K2NiF4-type Rb₂MgF₄ [#139] was studied in HSE06+BSE, where its ground-state direct-exciton binding energy equals 1.517 eV, its excitation energy of the lowest-lying bright excitonic state equals 7.279 eV and its RI at 589 nm (incl. excitons) equals 1.510. SiO₂ [#20] (+4.5% uniaxial strain along [001]) was studied in HSE06+BSE (remark: doubtful: the cell's symmetry or starting geometry may have kept it from a lower structure), where its ground-state direct-exciton binding energy equals 1.385 eV and its RI at 589 nm (incl. excitons) equals 1.534. Experiment gives unstrained SiO2 (amorphous) a refractive index of 1.458 (visible). Experiment gives unstrained SiO2 (α-quartz, P3121) an exciton binding energy of 0.6 eV (single crystal, approximate, absorption edge minus first exciton peak). Within HSE06+BSE, delafossite LaCuO₂ (+2% uniaxial strain along [11-20]) (remark: doubtful) is found to have a ground-state direct-exciton binding energy of 0.658 eV, an excitation energy of the lowest-lying bright excitonic state of 3.203 eV and a RI at 589 nm (incl. excitons) of 2.293. Within HSE06+BSE, MoSbF₆ [#148] (on the lattice of MoBiF6) is found to have a ground-state direct-exciton binding energy of 3.333 eV and an excitation energy of the lowest-lying bright excitonic state of 2.909 eV. LiH₂I [#11] (+1.5% biaxial strain in the (001) plane, other dimensions held) was studied in HSE06+BSE (remark: doubtful: the k-points may have missed a band edge, or a crossing of bands), where its ground-state direct-exciton binding energy equals 1.242 eV. Al₄TiSnO₁₀ [#38] was studied in HSE06+BSE, where its ground-state direct-exciton binding energy equals 1.395 eV, its excitation energy of the lowest-lying bright excitonic state equals 4.284 eV and its RI at 589 nm (incl. excitons) equals 1.956. Within HSE06+BSE, KCuCl2 [R-3m] (-1% biaxial strain in the (0001) plane) is found to have a ground-state direct-exciton binding energy of 2.596 eV and an excitation energy of the lowest-lying bright excitonic state of 3.793 eV. Li₂N₃Br [#127] was studied in HSE06+BSE, where its ground-state direct-exciton binding energy equals 1.278 eV, its excitation energy of the lowest-lying bright excitonic state equals 3.425 eV and its RI at 589 nm (incl. excitons) equals 2.016. Zr3TiO8 [P-43m] (+2.4% biaxial strain in the (001) plane) was studied in HSE06+BSE, where its ground-state direct-exciton binding energy equals 0.586 eV, its excitation energy of the lowest-lying bright excitonic state equals 4.526 eV and its RI at 589 nm (incl. excitons) equals 2.361. Within HSE06+BSE, a nanosheet of Hf₂ZrS₃Se₃ [#157] (1 layer) is found to have a ground-state direct-exciton binding energy of 0.537 eV and an excitation energy of the lowest-lying bright excitonic state of 1.659 eV. Within HSE06+BSE, BaBi₂Al₂O₇ [#155] (-3% uniaxial strain along [0001]) is found to have a ground-state direct-exciton binding energy of 0.725 eV, an excitation energy of the lowest-lying bright excitonic state of 3.873 eV and a RI at 589 nm (incl. excitons) of 2.038. AgGaCl₃Br [#1] (-2% uniaxial strain along [100]) was studied in HSE06+BSE, where its ground-state direct-exciton binding energy equals 1.203 eV, its excitation energy of the lowest-lying bright excitonic state equals 3.511 eV and its RI at 589 nm (incl. excitons) equals 1.868. Mg₃P₂O₈ [#64] (-2% biaxial strain in the (001) plane) was studied in HSE06+BSE, where its ground-state direct-exciton binding energy equals 0.939 eV and its RI at 589 nm (incl. excitons) equals 1.708. Measurements on unstrained Mg3P2O8 (farringtonite, P21/c) find a refractive index of 1.559 (at 589 nm, greatest principal value). Within G0W0+BSE, C₂H₃AuClN [#11] (at 2 GPa) is found to have a ground-state direct-exciton binding energy of 0.859 eV, an excitation energy of the lowest-lying bright excitonic state of 4.382 eV and a RI at 589 nm (incl. excitons) of 2.011. PbGe₄O₉ [#5] (+3.6% uniaxial strain along [100]) was studied in G0W0+BSE, where its ground-state direct-exciton binding energy equals 0.817 eV. Within HSE06+BSE, NaYS2 [R-3m] is found to have a ground-state direct-exciton binding energy of 0.553 eV, an excitation energy of the lowest-lying bright excitonic state of 3.543 eV and a RI at 589 nm (incl. excitons) of 2.471. Within HSE06+BSE, ordered Cs₀.₂₅Rb₀.₂₅Li₀.₅Br [#44] (+1.2% shear strain between [100] and [010]) is found to have a ground-state direct-exciton binding energy of 0.664 eV, an excitation energy of the lowest-lying bright excitonic state of 4.654 eV and a RI at 589 nm (incl. excitons) of 1.835. Within HSE06+BSE, C2H4N2O2 [P21/c] is found to have a ground-state direct-exciton binding energy of 1.905 eV, an excitation energy of the lowest-lying bright excitonic state of 4.244 eV and a RI at 589 nm (incl. excitons) of 1.812. CdH₁₂TeO₉ [#146] (on the lattice of MgH12TeO9) was studied in G0W0+BSE, where its ground-state direct-exciton binding energy equals 1.394 eV, its excitation energy of the lowest-lying bright excitonic state equals 5.649 eV and its RI at 589 nm (incl. excitons) equals 1.727. Ra₂LaPO₆ [#225] was studied in HSE06+BSE (remark: doubtful), where its ground-state direct-exciton binding energy equals 0.914 eV and its RI at 589 nm (incl. excitons) equals 2.111. Within HSE06+BSE, BaSr₂AlO₄F [#140] (-2.4% biaxial strain in the (110) plane) is found to have a ground-state direct-exciton binding energy of 0.742 eV and a RI at 589 nm (incl. excitons) of 1.913. CI₃F₃Si [#12] was studied in HSE06+BSE, where its ground-state direct-exciton binding energy equals 1.826 eV. Within G0W0+BSE, K₃H₂F [#139] is found to have a ground-state direct-exciton binding energy of 1.337 eV, an excitation energy of the lowest-lying bright excitonic state of 5.846 eV and a RI at 589 nm (incl. excitons) of 1.599. ordered Ba₁.₅Ca₀.₅PbO₄ [#164] was studied in HSE06+BSE, where its ground-state direct-exciton binding energy equals 0.634 eV, its excitation energy of the lowest-lying bright excitonic state equals 2.798 eV and its RI at 589 nm (incl. excitons) equals 2.188. BaSeSO6 [R3] (+1.6% biaxial strain in the (0001) plane, other dimensions held) was studied in HSE06+BSE, where its ground-state direct-exciton binding energy equals 2.881 eV, its excitation energy of the lowest-lying bright excitonic state equals 3.556 eV and its RI at 589 nm (incl. excitons) equals 1.649. C4H3N3 [Pc] (+4.5% uniaxial strain along [001]) was studied in HSE06+BSE, where its ground-state direct-exciton binding energy equals 2.313 eV, its excitation energy of the lowest-lying bright excitonic state equals 3.780 eV and its RI at 589 nm (incl. excitons) equals 1.852. InTaO₄ [#12] was studied in HSE06+BSE, where its ground-state direct-exciton binding energy equals 0.772 eV and its RI at 589 nm (incl. excitons) equals 2.033. Within HSE06+BSE, SiF₄ [#43] is found to have a ground-state direct-exciton binding energy of 3.438 eV, an excitation energy of the lowest-lying bright excitonic state of 7.644 eV and a RI at 589 nm (incl. excitons) of 1.365. orthorhombic perovskite BaTiO₃ was studied in HSE06+BSE, where its ground-state direct-exciton binding energy equals 0.390 eV and its RI at 589 nm (incl. excitons) equals 2.450. In the lab, it shows a refractive index of 2.395 (orthorhombic, at 589 nm, least principal value). AgF2H [P63/mmc] was studied in QSGW+BSE, where its ground-state direct-exciton binding energy equals 1.732 eV and its RI at 589 nm (incl. excitons) equals 1.441. Within HSE06+BSE, the (001) surface of pyrite-type GeN2 [Pa-3] (4.7 Å film) is found to have a ground-state direct-exciton binding energy of 0.917 eV and an excitation energy of the lowest-lying bright excitonic state of 1.955 eV. Within HSE06+BSE, ordered Na₀.₂K₀.₄Rb₀.₄F [#12] is found to have a ground-state direct-exciton binding energy of 1.465 eV, an excitation energy of the lowest-lying bright excitonic state of 6.458 eV and a RI at 589 nm (incl. excitons) of 1.470.